DFT results

Formula, Symmetry, Functional, Isochoric heat capacity (50 K) [J/(mol K)], Isochoric heat capacity (100 K) [J/(mol K)], Isochoric heat capacity (200 K) [J/(mol K)], Isochoric heat capacity (298 K) [J/(mol K)], Isochoric heat capacity (600 K) [J/(mol K)], Isochoric heat capacity (1000 K) [J/(mol K)]
Mn3Ag2S6, C2/m, DFT (r2SCAN), 76, 158, 232, 253, 268, 273
half-Heusler CuMgSb, -, DFT (r2SCAN), 21.9, 49.2, 66.6, 70.8, 73.8, 74.4